[DFT-r2SCAN] Ca2SF2 (space group P-3m1): highest lattice vibrational frequency = 439 1/cm, highest long-wavelength LO phonon frequency ωLO = 439 1/cm, average phonon frequency = 229 1/cm, Debye temperature ΘD based on the mean phonon frequency ⟨ω⟩ = 440 K, width of the largest phonon bandgap = 0 1/cm, ZPVE = 42.6 meV/atom
[r2SCAN+rVV10] CH4CsN3 (space group Pnma): highest lattice vibrational frequency = 3444 1/cm, average phonon frequency = 1069 1/cm, Debye temperature ΘD based on the mean phonon frequency ⟨ω⟩ = 2050 K, width of the largest phonon bandgap = 1485 1/cm, ZPVE = 198.8 meV/atom, specific heat at constant volume at 298 K = 0.531 kJ/(kg K)
[r2SCAN+rVV10] CsC₄O₃SF₉ (space group P2₁): highest lattice vibrational frequency = 1338 1/cm, highest long-wavelength LO phonon frequency ωLO = 1338 1/cm, average phonon frequency = 531 1/cm, Debye temperature ΘD based on the mean phonon frequency ⟨ω⟩ = 1018 K, width of the largest phonon bandgap = 205 1/cm, ZPVE = 98.7 meV/atom
[DFT-r2SCAN] Ba₃SrSi₂ (space group Pmc2₁): highest lattice vibrational frequency = 233 1/cm, highest long-wavelength LO phonon frequency ωLO = 231 1/cm, average phonon frequency = 107 1/cm, Debye temperature ΘD based on the mean phonon frequency ⟨ω⟩ = 206 K, width of the largest phonon bandgap = 36 1/cm, ZPVE = 20.0 meV/atom
[DFT-r2SCAN] Pr₃RuO₇ (space group Amm2): highest lattice vibrational frequency = 719 1/cm
[DFT-r2SCAN] Y(CN₂)F (space group P2₁/m): highest lattice vibrational frequency = 2246 1/cm, highest long-wavelength LO phonon frequency ωLO = 2245 1/cm, average phonon frequency = 510 1/cm, Debye temperature ΘD based on the mean phonon frequency ⟨ω⟩ = 978 K, width of the largest phonon bandgap = 729 1/cm, ZPVE = 94.8 meV/atom
[DFT-r2SCAN] 5H-CaAlSi (space group P-6m2): highest lattice vibrational frequency = 458 1/cm, average phonon frequency = 222 1/cm, Debye temperature ΘD based on the mean phonon frequency ⟨ω⟩ = 425 K, width of the largest phonon bandgap = 11 1/cm, ZPVE = 41.2 meV/atom, specific heat at constant volume at 298 K = 0.703 kJ/(kg K)
[DFT-r2SCAN] TbOCl (space group P4/nmm): highest lattice vibrational frequency = 608 1/cm, highest long-wavelength LO phonon frequency ωLO = 578 1/cm, average phonon frequency = 251 1/cm, Debye temperature ΘD based on the mean phonon frequency ⟨ω⟩ = 481 K, width of the largest phonon bandgap = 113 1/cm, ZPVE = 46.6 meV/atom
[DFT-r2SCAN] ZnIrTeO6 (space group P-31c) (remark: may be too low, without LO-TO splitting): highest lattice vibrational frequency = 690 1/cm
[r2SCAN+U] double perovskite Ca₂CrSbO₆: highest lattice vibrational frequency = 759 1/cm, average phonon frequency = 362 1/cm, Debye temperature ΘD based on the mean phonon frequency ⟨ω⟩ = 694 K, width of the largest phonon bandgap = 77 1/cm, ZPVE = 67.3 meV/atom, specific heat at constant volume at 298 K = 0.546 kJ/(kg K)
[r2SCAN+U] CoSiO3 (space group Pbca): highest lattice vibrational frequency = 1112 1/cm, highest long-wavelength LO phonon frequency ωLO = 1112 1/cm, average phonon frequency = 465 1/cm, Debye temperature ΘD based on the mean phonon frequency ⟨ω⟩ = 892 K, width of the largest phonon bandgap = 110 1/cm, ZPVE = 86.5 meV/atom
[DFT-r2SCAN] ReBe22 (space group Fd-3m): highest lattice vibrational frequency = 921 1/cm, average phonon frequency = 494 1/cm, Debye temperature ΘD based on the mean phonon frequency ⟨ω⟩ = 947 K, width of the largest phonon bandgap = 44 1/cm, ZPVE = 91.9 meV/atom, specific heat at constant volume at 298 K = 0.947 kJ/(kg K)
[DFT-r2SCAN] Ag₂TiSiO₅ (space group P4/nmm): highest lattice vibrational frequency = 1009 1/cm, highest long-wavelength LO phonon frequency ωLO = 1009 1/cm, average phonon frequency = 366 1/cm, Debye temperature ΘD based on the mean phonon frequency ⟨ω⟩ = 703 K, width of the largest phonon bandgap = 189 1/cm, ZPVE = 68.1 meV/atom
[r2SCAN+U] MgMnInO4 (space group P4122): highest lattice vibrational frequency = 673 1/cm, highest long-wavelength LO phonon frequency ωLO = 665 1/cm, average phonon frequency = 357 1/cm, Debye temperature ΘD based on the mean phonon frequency ⟨ω⟩ = 685 K, width of the largest phonon bandgap = 11 1/cm, ZPVE = 66.4 meV/atom
[r2SCAN+rVV10] Cs₃SbO₃ (space group P2₁3): highest lattice vibrational frequency = 672 1/cm, highest long-wavelength LO phonon frequency ωLO = 672 1/cm, average phonon frequency = 193 1/cm, Debye temperature ΘD based on the mean phonon frequency ⟨ω⟩ = 371 K, width of the largest phonon bandgap = 256 1/cm, ZPVE = 35.9 meV/atom
[r2SCAN+rVV10] Ba₂GeTe₂Se₂ (space group P2₁/m): highest lattice vibrational frequency = 281 1/cm, highest long-wavelength LO phonon frequency ωLO = 281 1/cm, average phonon frequency = 111 1/cm, Debye temperature ΘD based on the mean phonon frequency ⟨ω⟩ = 213 K, width of the largest phonon bandgap = 54 1/cm, ZPVE = 20.7 meV/atom
[DFT-r2SCAN] V3Al (space group Pm-3n): highest lattice vibrational frequency = 360 1/cm, average phonon frequency = 221 1/cm, Debye temperature ΘD based on the mean phonon frequency ⟨ω⟩ = 424 K, width of the largest phonon bandgap = 50 1/cm, ZPVE = 41.1 meV/atom, specific heat at constant volume at 298 K = 0.501 kJ/(kg K)
[r2SCAN+rVV10] C8H8K2O8Zn (space group C2/c): highest lattice vibrational frequency = 3089 1/cm, average phonon frequency = 919 1/cm, Debye temperature ΘD based on the mean phonon frequency ⟨ω⟩ = 1763 K, width of the largest phonon bandgap = 1345 1/cm, ZPVE = 170.9 meV/atom, specific heat at constant volume at 298 K = 0.853 kJ/(kg K)
[DFT-r2SCAN] HgS2O7 (space group P21/c): highest lattice vibrational frequency = 1319 1/cm, highest long-wavelength LO phonon frequency ωLO = 1319 1/cm, average phonon frequency = 489 1/cm, Debye temperature ΘD based on the mean phonon frequency ⟨ω⟩ = 939 K, width of the largest phonon bandgap = 207 1/cm, ZPVE = 91.0 meV/atom
[DFT-r2SCAN] Na (space group Im-3m): highest lattice vibrational frequency = 136 1/cm, average phonon frequency = 90 1/cm, Debye temperature ΘD based on the mean phonon frequency ⟨ω⟩ = 172 K, width of the largest phonon bandgap = 0 1/cm, ZPVE = 16.7 meV/atom, specific heat at constant volume at 298 K = 1.07 kJ/(kg K) [experiment: Debye temperature = 158 K (bcc)]
[DFT-r2SCAN] Ag₅(PO₄)Se (space group P4/nmm): highest lattice vibrational frequency = 1029 1/cm, highest long-wavelength LO phonon frequency ωLO = 1029 1/cm, average phonon frequency = 280 1/cm, Debye temperature ΘD based on the mean phonon frequency ⟨ω⟩ = 538 K, width of the largest phonon bandgap = 341 1/cm, ZPVE = 52.1 meV/atom
[DFT-r2SCAN] W₂O₃(PO₄)₂ (space group Pnma): highest lattice vibrational frequency = 1254 1/cm, average phonon frequency = 491 1/cm, Debye temperature ΘD based on the mean phonon frequency ⟨ω⟩ = 942 K, width of the largest phonon bandgap = 102 1/cm, ZPVE = 91.4 meV/atom, specific heat at constant volume at 298 K = 0.403 kJ/(kg K)
[r2SCAN+U] Ba2Cu2NiF12 (space group P-1): highest lattice vibrational frequency = 568 1/cm, highest long-wavelength LO phonon frequency ωLO = 556 1/cm, average phonon frequency = 262 1/cm, Debye temperature ΘD based on the mean phonon frequency ⟨ω⟩ = 503 K, width of the largest phonon bandgap = 33 1/cm, ZPVE = 48.8 meV/atom
[r2SCAN+U] Rb₂LiFeF₆ (space group Fm3̄m): highest lattice vibrational frequency = 514 1/cm, highest long-wavelength LO phonon frequency ωLO = 506 1/cm, average phonon frequency = 229 1/cm, Debye temperature ΘD based on the mean phonon frequency ⟨ω⟩ = 440 K, width of the largest phonon bandgap = 7 1/cm, ZPVE = 42.7 meV/atom